Simulation summary

Q: What does PBEsol+D3(BJ) give for rhombohedral Na2HCl [R-3m, No. 166]?
A: The volume of the conventional unit cell (hexagonal axes, Z = 3) is 206.8 Å³.

Q: What does DFT-r2SCAN give for orthorhombic Fe6Ga3Al2V [Immm, No. 71] (remark: doubtful: it relaxed to a cell whose proportions differ from the given one's by over 8%)?
A: The unit cell volume (24 atoms) is 303.9 Å³ and the volume per atom is 12.66 Å³.

Q: What does PET-MAD-S 1.6 (machine-learned potential) give for monoclinic Au5Zn [P2/m, No. 10]?
A: The cell volume (6 atoms) is 102.9 Å³ and the volume per atom is 17.16 Å³.

Task: estimate the DFT-r2SCAN result for tetragonal ScNbC2 [I41/amd, No. 141].
Answer: unit cell volume (Z = 4) 187.2 Å³

Task: estimate the optB88-vdW result for tetragonal CsNa2VO4 [I-42m, No. 121].
Answer: volume of the unit cell 271.2 Å³ and number of formula units Z 2

Task: estimate the PET-OMAD-S (machine-learned potential) result for tetragonal BaSnTe2 [P4/mmm, No. 123].
Answer: unit cell volume (4 atoms) 148.1 Å³ and volume per atom 37.03 Å³

Q: What does r2SCAN0 give for chalcopyrite LiGaTe2 [I-42d]?
A: The unit cell volume (16 atoms) is 474.1 Å³.

Q: What does DFT-HSE06 give for LaSbSiO6 [P6322]?
A: The volume of the unit cell (18 atoms) is 225.5 Å³ and the volume per atom is 12.53 Å³.

Task: estimate the DFT-r2SCAN result for tetragonal CaAg2GaS4 [I-42m, No. 121].
Answer: cell volume V (16 atoms) 334.3 Å³

Task: estimate the r2SCANh result for rhombohedral Li2BeTc4N8 [R-3m, No. 166].
Answer: conventional cell volume (hexagonal axes) 829.8 Å³ and number of atoms in the cell 90

Task: estimate the vdW-DF-C09 result for tetragonal Cs2MgI4 [I4/mmm, No. 139].
Answer: unit cell volume 623.0 Å³, number of atoms in the cell 14 and volume per atom 44.50 Å³

Task: estimate the PET-MAD-S 1.6 (machine-learned potential) result for cubic CaAs [Fm-3m, No. 225].
Answer: unit cell volume (8 atoms) 216.1 Å³

Task: estimate the r2SCAN+D4 result for trigonal Ge2Cl [P-3m1, No. 164].
Answer: volume of the conventional unit cell (Z = 2) 156.2 Å³ and volume per atom 26.03 Å³

Task: estimate the DFT-PBEsol result for tetragonal PdAu2InSb2 [P-4m2, No. 115].
Answer: cell volume 135.3 Å³, number of formula units Z 1 and volume per atom 22.54 Å³

Q: What does MACE-MPA-0 (machine-learned potential) give for orthorhombic Nb5Pb [Cmmm, No. 65]?
A: The volume of the conventional unit cell is 228.6 Å³, the number of formula units Z is 2 and the volume per atom is 19.05 Å³.

Q: What does DFT-PBEsol give for rhombohedral Ga5N3As2 [R3m, No. 160]?
A: The volume of the conventional unit cell (hexagonal axes, Z = 3) is 461.9 Å³ and the volume per atom is 15.40 Å³.

Q: What does r2SCAN+rVV10 give for monoclinic Cs2Rb3Br5 [C2/m, No. 12]?
A: The unit cell volume is 863.4 Å³, the number of formula units Z is 2 and the volume per atom is 43.17 Å³.

Task: estimate the DFT-r2SCAN result for monoclinic Ba4ZnCuF12 [C2/m, No. 12].
Answer: unit-cell volume (36 atoms) 540.1 Å³

Q: What does DFT-PBEsol give for cubic Au4GeSb3 [Pm-3m, No. 221]?
A: The unit cell volume (Z = 1) is 174.7 Å³.

Q: What does DFT-r2SCAN give for Ca2OsH6 [Fm-3m]?
A: The unit cell volume (Z = 4) is 374.4 Å³.

Task: estimate the DFT-r2SCAN result for TiWAl [P63/mmc].
Answer: unit cell volume (6 atoms) 93.18 Å³

Task: estimate the PET-OMAD-S (machine-learned potential) result for Al2Te4Se [I4/m].
Answer: unit cell volume (14 atoms) 406.7 Å³ and volume per atom 29.05 Å³

Task: estimate the rev-vdW-DF2 result for rhombohedral ScCl3 [R-3, No. 148].
Answer: unit-cell volume (hexagonal axes, Z = 6) 615.4 Å³

Task: estimate the PET-OMat-S (machine-learned potential) result for orthorhombic GaInAsSb [Pmm2, No. 25].
Answer: cell volume (4 atoms) 119.4 Å³